| Compound | Space group | Functional | Result |
|---|---|---|---|
| Ag2PdBr6 | R-3, no. 148 | r2SCAN+rVV10 | conventional cell volume (hexagonal axes, Z = 3) 691.7 Å³ |
| K2AlH4F | P4/mmm | r2SCAN | cell volume 127.3 Å³; number of formula units Z 1 |
| EuCu5In | R-3m, no. 166 | PBE+U | unit-cell volume (hexagonal axes, 42 atoms) 702.7 Å³ |
| Cd2Al8As7PS2 | Pm, no. 6 | r2SCAN | unit-cell volume 459.9 Å³; number of atoms in the cell 20 |
| wurtzite ZnS | P63mc | PBEsol | volume of the unit cell 77.00 Å³; number of atoms in the cell 4 |
| Cs2NaAlF6 | Fm-3m | r2SCAN0 | volume of the conventional unit cell 626.0 Å³; number of formula units Z 4; volume per atom 15.65 Å³ |
| WV2O6 | P42/mnm | r2SCAN | unit cell volume 189.3 Å³; number of atoms in the cell 18 |
| IrAs3 | Im-3 | r2SCAN0 | unit-cell volume 601.6 Å³; number of atoms in the cell 32 |
| Mo6IrPt | Pm-3, no. 200 | LDA | conventional cell volume 119.3 Å³; number of atoms in the cell 8 |
| CuAgSn6 | R-3 | SevenNet-l3i5 (machine-learned potential) | unit cell volume (hexagonal axes, Z = 3) 606.9 Å³ |
| InSb | - | PET-OMAD-S (machine-learned potential) | cell volume (8 atoms) 276.7 Å³; volume per atom 34.59 Å³ |
| RbBrCl4 | I4/mcm | PBE | volume of the unit cell (24 atoms) 848.9 Å³ |
| NaInO2 | R-3m, no. 166 | MACE-MPA-0 (machine-learned potential) | volume of the unit cell (hexagonal axes, Z = 3) 155.3 Å³ |
| LuTaO4 | P21/c, no. 14 | r2SCAN | volume of the unit cell 290.4 Å³; number of formula units Z 4 |
| Co2CO | P-6m2 | SevenNet-0 (machine-learned potential) | unit cell volume (4 atoms) 35.34 Å³ |
| Zn3HgSTe3 | P3m1 | PBEsol | cell volume V (8 atoms) 218.2 Å³ |
| TmAgSi | P-62m, no. 189 | r2SCAN | cell volume 172.8 Å³; number of formula units Z 3 |
| CsZnAs | C2/m, no. 12 | PET-MAD-S 1.6+D3(BJ) (machine-learned potential) | conventional cell volume (12 atoms) 379.0 Å³; volume per atom 31.59 Å³ |
| GdAsS | Pnma | r2SCAN | unit-cell volume (12 atoms) 256.3 Å³ |
| CaSrCd2 | R3m | r2SCAN | unit cell volume (hexagonal axes, 12 atoms) 429.6 Å³; volume per atom 35.80 Å³ |
| Pt2Pd2Mg | Immm, no. 71 | PET-OMat-S (machine-learned potential) | volume of the unit cell 155.9 Å³; number of formula units Z 2 |
| NaBrF2 | P63/mmc | r2SCAN | cell volume 144.6 Å³; number of formula units Z 2; volume per atom 18.08 Å³ |
| PbMnFe4O8 | P31m, no. 157 | r2SCAN+U | unit-cell volume 181.2 Å³; number of formula units Z 1 |
| MgCdZn4O6 | P3m1, no. 156 | SevenNet-l3i5 (machine-learned potential) | unit cell volume (12 atoms) 156.8 Å³ |